vdW-DF-cx gives BaSeS (Cc) a ρ of 4.53 g/cm3.
r²SCAN+U fit to orders gives Li2NiMnO4 (P2) (transition: Curie) a Weiss constant from a fit to ordered spin states of 124 K.
r2SCAN predicts that Heusler DyAg₂In has a heat of formation of -0.42 eV atom⁻¹.
r²SCAN+rVV10 gives HgPo (Fm-3m) a heat of formation of 0.01 eV atom⁻¹.
r²SCAN+rVV10 gives potassium hexachlorotantalate(V) (P312) a theoretical smallest direct band-gap energy Eg,dir of 3.30 eV.
LDA predicts that half-Heusler niobium iron antimonide has a lowest q = 0 optical phonon frequency ν_opt (minus sign if imaginary) of 216.1 1/cm.
PBEsol, for the best-conducting or the mean polarisation predicts that SrMg₂Cd₂ (I4/mmm) (wavelength: 300, thickness: 10) has a lowest plasmon energy for the most conductive or the average polarisation of 8.35 eV.
HSE06 gives calcium cyanamide (R3̄m) a magnetic moment per atom of 0.00 μB/atom.